According to hybrid DFT (HSE06), the N_{i} defect in α-titanium nitride iodide in Pmmn (remark: further charges may be stable) has a transition level ε(+1/−1) measured from the VBM of 0.12 eV and a transition level ε(+1/−1) measured down from the CBM of 0.42 eV.
According to r2SCAN+U, Mg2InMoO6 in P1 (at 300 K) has an a-axis lattice thermal conductivity of 6.4 W/(m·K), a lattice contribution to the b-axis thermal conductivity of 6.5 W/(m·K) and a κ_lat (c axis) of 6.5 W/(m·K).